Computed values

Ti3P (Pnma) / DFT (PBEsol) / density ρ 4.81 g/cc / ΔE vs. competing phases 36 meV/atom / Fermi-level density of states 1.02 per eV per atom; vs experiment: Ti3P (P42/n): density 4.64 g/cm³ (X-ray)